Simulation summary

Formula, Theory, Remark, n-SBH [eV], p-SBH [eV]
palladium(110) contact to Th2N2Te(103), r2SCAN+rVV10 with HSE06 band edges, this method failed a lab check: a barrier's change between two metals on one substrate, 1.51, 0.537